formula & symmetry & method & result \\
\hline
EuRb$_{3}$Sb$_{2}$O$_{6}$ & P$\bar{3}$m1 & DFT (r2SCAN) & site moments (Eu) 5.99 μB \\
tantalum tungsten manganese boride (TaW$_{2}$MnB$_{4}$) & Pmm2 & DFT (r2SCAN) & site moments (Mn) 2.66 μB \\
barium silver plutonium selenide (BaAgPuSe$_{3}$) & Cmcm & r²SCAN+rVV10 & site moments (Pu) 4.84 μB \\
yttrium scandium telluride (YSc$_{2}$Te) & Cmcm & r²SCAN+rVV10 & site moments (Y) 0.12 μB; site moments (Sc) 0.20 μB \\
barium cobalt rhenium oxide (Ba$_{4}$CoRe$_{2}$O$_{12}$) & R$\bar{3}$m & r²SCAN+U & site moments (Co) 2.65 μB \\
CeAl2AmO6 & Imm2 & r²SCAN+U & site moments (Ce) 0.88 μB; site moments (Am) 5.58 μB \\
Sc3AlO & P63/mmc & DFT (r2SCAN) & site moments (Sc) 0.17 μB; site moments (Al) -0.04 μB \\
Pu$_{3}$Pb intermetallic & Pm$\bar{3}$m & DFT (r2SCAN) & site moments (Pu) 5.59 μB; site moments (Pb) -0.24 μB \\
CaPu2F7 & R-3m & DFT (r2SCAN) & site moments (Pu) 4.71 μB \\
barium cobalt tantalum oxide (Ba$_{4}$CoTa$_{10}$O$_{30}$) & Imm2 & r²SCAN+U & site moments (Co) 2.63 μB \\
nickel rhodium sulfide (Ni$_{3}$RhS$_{6}$) & R3 & DFT (r2SCAN) & site moments (Rh) 0.06 μB \\
Y6RhS4 & Cmcm & DFT (r2SCAN) & site moments (Rh) 0.04 μB \\